First-principles data

According to r2SCAN+rVV10, nickel(001) in contact with tungsten trioxide (−101) (remark: this method failed a lab check: a work of adhesion's change between two substrates) has a W_sep of 1.07 J/m2, an adhesion energy W_ad (capped at twice the metal's surface energy) of 1.07 J/m2 and a wetting angle θ of 129 deg. According to r2SCAN+rVV10, C11H11CdN3O8 (P-1) has a shortest C–C distance of 1.37 Å and a Cd–N nearest-neighbor distance of 2.23 Å. At the HSE06 with spin–orbit coupling level, holes in Sr₆CaHf(BO₃)₆ (R-3, rhombohedral) (remark: The holes are so heavy that they may hop rather than move in bands, which the calculation assumes) shows a maximum PF/τ at 300 K of 7.9 ×10¹⁰ W/(m K² s), a maximum PF/τ at 600 K of 8.1 ×10¹⁰ W/(m K² s) and a maximum PF/τ at 900 K of 8.0 ×10¹⁰ W/(m K² s). According to r2SCAN+rVV10, Rb₂ReBr₅Cl (I4mm, tetragonal) has a density-of-states mass of conduction electrons of 2.6 m0, a 300 K effective density of conduction-band states N_C of 1e+20 cm^-3, an energy separation to the next conduction band of the same spin of 0.11 eV, a hole effective mass m_p* of 1.9 m0, a m*_DOS,h of 3.0 m0 and an effective density of states at the valence band edge at 300 K of 1.3e+20 cm^-3. According to r2SCAN, the (01-12) face of intermetallic YFe₃ (R-3m, rhombohedral) has a surface energy of 1.69 J/m2. At the r2SCAN with spin–orbit coupling level, intermetallic MgCrPt₆ (P4/mmm, tetragonal) shows a magnetocrystalline anisotropy constant of 2.03 MJ/m³ and a magnetic anisotropy energy (MAE) of 1.5 meV per magnetic atom. According to r2SCAN+rVV10, NaGeAsS₄ (Cmcm, orthorhombic) has an E_form of -0.47 eV per atom. At the PBEsol level, a cadmium dopant on a silver site in stannite Ag₂ZnSnS₄ (site fraction 1/8) shows an energy of substitution of -0.37 eV. At the r2SCAN+rVV10 shifted to the HSE06 gap level, Rb₂PtAs₂S₆ (P-3, trigonal) shows a calculated optical absorption onset relative to E_g of 0.55 eV, a lowest photon energy with direct absorption coefficient α_dir ≥ 10 μm⁻¹ of 2.39 eV, an absorption coefficient at 589 nm from direct transitions of 0.00 per μm and a η_max of an ideal 0.5 μm thick solar cell (direct transitions only) of 13.3 %. According to r2SCAN+U and HSE06, MoSiP₃O₁₁ (R-3c, rhombohedral) has a static ε_r of 4.9. According to r2SCAN+U, V₂Si₄O₁₁ (P-1, triclinic) (calculated at 600 K) has a size of cubic forces relative to harmonic forces in per cent for classical thermal motion of 19, a 4ph percentage of the scattering rate of heat-carrying modes of 19 and a coherences' conductivity κ_C as a percentage of total lattice thermal conductivity of 42. According to r2SCAN with HSE06 band edges, gallium on the scandium site in ordered Sc₀.₂₅Ga₀.₇₅N (Cm, monoclinic) (growth conditions most conducive to defect formation) (remark: Its formation energy is below zero at every Fermi level, so either the crystal takes up this defect in bulk, or a competing phase that would limit it isn't listed) has a charge-state +2 formation energy (E_F at the VB maximum) of -0.32 eV, a charge-state +1 formation energy (E_F at the VB maximum) of -1.26 eV and a charge-state 0 formation energy (E_F at the VB maximum) of -1.12 eV. At the r2SCAN level, Ca₂TeCl₂ (P-3m1, trigonal) shows a crystallographic density D_x of 3.277 g/cm3, a mean nearest-neighbour distance of 2.896 Å, a unit-cell edge length a of 4.512 Å, a lattice parameter c of 8.010 Å and a mean Ca-site bond distance (CN = 7) of 3.038 Å. At the r2SCAN level, intermetallic Sc₅Co₂Sn (I4/mcm, tetragonal) shows an E_form of -0.33 eV per atom. At the r2SCAN level, GaPO₄ (Cc, monoclinic) shows an energy above the convex hull of 18 meV/atom, a crystal binding energy relative to isolated atoms of 5.23 eV per atom and a crystallographic density D_x of 3.41 g/cm3. As measured, GaPO4 (P3121) has a density of 3570 kg/m³. According to r2SCAN+rVV10, SbP2 (C2/m) has an electron occupation of the 5s subshell per antimony atom of 1.8, an occupied Sb 5s band centre relative to E_F of -8.78 eV, an electron occupation of the 5p subshell per antimony atom of 3.0, an occupied Sb 5p band centre relative to E_F of -2.85 eV, an electron occupation of the 3p subshell per phosphorus atom of 3.3 and an occupied P 3p band centre relative to E_F of -4.22 eV. According to HSE06+D3, IrSi₄O₁₀ (P4/ncc, tetragonal) (in the unit cell of CoSi₄O₁₀) has a calculated band gap of 2.66 eV. At the r2SCAN with HSE06 band edges level, a vacancy on the selenium sublattice in wurtzite BeSe (growth conditions most conducive to defect formation) (remark: further charges may be stable) shows a charge-state +2 formation energy (E_F at the VB maximum) of -0.02 eV, a charge-state +1 formation energy (E_F at the VB maximum) of 1.64 eV, a charge-state 0 formation energy (E_F at the VB maximum) of 3.35 eV, a charge-state -1 formation energy (E_F at the VB maximum) of 6.74 eV and a charge-state -2 formation energy (E_F at the VB maximum) of 9.97 eV. According to r2SCAN with HSE06 band edges, interstitial Se in Li8N2Se (I41md) (remark: further charges may be stable) has a trap level E_t − E_v (-/2-) of 1.70 eV and a trap depth E_c − E_t (-/2-) of 1.30 eV. At the HSE06 level, the (100) face of C₉H₁₁Cd₂NO₁₃ (P-1, triclinic) (H (out of H₂O₂) termination above a half-occupied layer of H, HO₂ (out of H₂O₂) and 2 O, from the bulk band edges) shows a surface ionization potential of 7.53 eV. According to r2SCAN+rVV10, TlYOSe (P4/nmm, tetragonal) has an energy above the convex hull of 48 meV/atom, a crystal binding energy relative to isolated atoms of 5.34 eV per atom, a crystallographic density D_x of 7.37 g/cm3 and a SOC-corrected formation energy of -2.251 eV per atom. At the PET-OMat-S (machine-learned potential) level, intermetallic Y₃PdZn₂ (P4/mmm, tetragonal) shows a lowest q = 0 optical phonon frequency ν_opt (minus sign if imaginary) of 66.32 cm-1. According to r2SCAN, TiCoBi (F-43m) has a calculated band gap of 1.01 eV. According to r2SCAN+rVV10, BaCaPI (R3m, rhombohedral) has a V/N of 34.3 Å3/atom. At the r2SCAN level, La2TlIn (P4/mmm) shows an E_form of -0.59 eV per atom. At the r2SCAN+rVV10 level, Li₂BeSiTe₄ (I-4, tetragonal) (calculated at 300 K) shows a Λ_median of heat-carrying phonons of 83 nm, a median v_g (heat carriers) of 1.7 km s⁻¹ and a median τ of heat-carrying phonons of 42 ps. At the r2SCAN level, intermetallic Mg₂ZnAl₃ (Cm, monoclinic) shows a ratio of absorption cross-section to particle volume for a small sphere suspended in water at wavelengths of 400 to 700 nm of 5.7 μm²/μm³ and a ratio of absorption cross-section to particle volume for a small sphere suspended in water at wavelengths of 700 to 1350 nm of 2.8 μm²/μm³. According to r2SCAN+U, the sodium plutonium fluoride NaPu₂F₈ (P-1, triclinic) has a Bader partial charge averaged over Na sites of 0.92 e, a Bader partial charge averaged over Pu sites of 2.62 e and a Bader partial charge averaged over F sites of -0.77 e. According to HSE06, a strontium dopant on a hafnium site adjacent to a titanium dopant on a hafnium site in m-HfO₂ (remark: the host may rearrange around Sr_Hf–Ti_Hf(0)) has a metastable trap level E_t − E_v (0/-) of 1.54 eV and a metastable trap depth E_c − E_t (0/-) of 4.15 eV. According to r2SCAN+rVV10, SrSb2 (P21/m) has a ratio of absorption cross-section to particle volume for a small sphere suspended in water at wavelengths of 400 to 700 nm of 12 μm²/μm³ and a ratio of absorption cross-section to particle volume for a small sphere suspended in water at wavelengths of 700 to 1350 nm of 3.2 μm²/μm³. At the PBEsol level, Ti4MoWC4 (Pm) (-0.75% biaxial strain in the (001) plane) (remark: without LO-TO splitting) shows a highest optical phonon frequency at Γ of 719 cm-1. At the r2SCAN level, the barium lanthanum copper sulfide BaLaCuS₃ (Pnma, orthorhombic) (calculated at 300 K) shows a κ_L of 1.9 W m-1 K-1, a κ_lat without phonon-isotope scattering of 1.9 W m-1 K-1, a lattice thermal conductivity including grain-boundary scattering (100 nm grains) of 1.4 W m-1 K-1, a lattice thermal diffusivity of 1.2 mm²/s, a constant-volume heat capacity of 1.64 MJ/(m³ K) and a heat-capacity-weighted anharmonic linewidth-to-frequency ratio in percent of 3.7.